Calculated properties

Ga2Te3 in I4_1md, no. 109; DFT (PBEsol); cell volume 687.7 Å³; number of formula units Z 4
GaNiTi4C2 in P-6m2, no. 187; r2SCAN+rVV10; cell volume (Z = 1) 102.3 Å³; volume per atom 12.78 Å³
zincblende HgS; r2SCAN+rVV10; cell volume (8 atoms) 204.9 Å³; volume per atom 25.61 Å³
YLiCs2I6 in Fm-3m, no. 225; HSE06 hybrid DFT; cell volume (40 atoms) 1740 Å³; volume per atom 43.50 Å³